Calculated properties

## Hf5ZrCo6 (Immm)
r2SCAN results
states at Fermi level with spin-orbit coupling: 0.39 per eV per atom
cohesive energy with spin-orbit coupling: 5.69 eV/atom

## BaBiP (Cmcm)
r2SCAN+rVV10 results
states at Fermi level with spin-orbit coupling: 0.42 per eV per atom

## Y4FeBi (C2/c)
r2SCAN results
states at Fermi level with spin-orbit coupling: 0.49 per eV per atom

## In2HfS3 (P2_1/m)
r2SCAN+rVV10 results
states at Fermi level with spin-orbit coupling: 0.02 per eV per atom

## La2Fe2I (P6_3/mmc)
r2SCAN+rVV10 results
states at Fermi level with spin-orbit coupling: 0.37 per eV per atom

## Sc4AgAu5 (P4/mmm)
r2SCAN results
states at Fermi level with spin-orbit coupling: 0.53 per eV per atom

## Nb2PdPt (Cmmm)
r2SCAN results
states at Fermi level with spin-orbit coupling: 0.68 per eV per atom

## PdPt3Si4 (Pm)
r2SCAN results
states at Fermi level with spin-orbit coupling: 0.24 per eV per atom

## Sc4AsTe2S (P2/m)
r2SCAN results
states at Fermi level with spin-orbit coupling: 0.47 per eV per atom

## Ba2BiAs2 (Cmmm)
r2SCAN+rVV10 results
states at Fermi level with spin-orbit coupling: 0.24 per eV per atom

## TiTa2Pt (P42/mmc)
r2SCAN results
states at Fermi level with spin-orbit coupling: 0.45 per eV per atom
cohesive energy with spin-orbit coupling: 6.79 eV/atom

## Ra2MnZn2As2O2 (I4/mmm)
r2SCAN results
states at Fermi level with spin-orbit coupling: 0.05 per eV per atom

## RhBiP (P21/c)
r2SCAN results
states at Fermi level with spin-orbit coupling: 0.04 per eV per atom

## La4RhIrAu2 (P2/m)
r2SCAN results
states at Fermi level with spin-orbit coupling: 0.44 per eV per atom

## half-Heusler MgCuSn
r2SCAN results
states at Fermi level with spin-orbit coupling: 0.33 per eV per atom

## Sc3Au2Zn (P4/mmm)
r2SCAN results
states at Fermi level with spin-orbit coupling: 0.63 per eV per atom

## YHf2B6 (P6/mmm)
r2SCAN results
states at Fermi level with spin-orbit coupling: 0.16 per eV per atom
cohesive energy with spin-orbit coupling: 6.82 eV/atom

## Hf2TiRh5 (Pbam)
r2SCAN results
states at Fermi level with spin-orbit coupling: 0.47 per eV per atom
cohesive energy with spin-orbit coupling: 6.31 eV/atom

## YSc2SnB (P4/mmm)
r2SCAN results
states at Fermi level with spin-orbit coupling: 0.22 per eV per atom

## EuAu2GeSi (I4mm)
r2SCAN results
states at Fermi level with spin-orbit coupling: 0.60 per eV per atom

## Nb6WAl (Amm2)
r2SCAN results
states at Fermi level with spin-orbit coupling: 0.76 per eV per atom
cohesive energy with spin-orbit coupling: 6.26 eV/atom

## V3W2Ru (P4/mmm)
r2SCAN results
states at Fermi level with spin-orbit coupling: 0.55 per eV per atom
cohesive energy with spin-orbit coupling: 6.07 eV/atom

## HfNbAl6 (P4/mmm)
r2SCAN results
states at Fermi level with spin-orbit coupling: 0.22 per eV per atom
cohesive energy with spin-orbit coupling: 4.69 eV/atom

## HfZr2Ag (P4/mmm)
r2SCAN results
states at Fermi level with spin-orbit coupling: 0.68 per eV per atom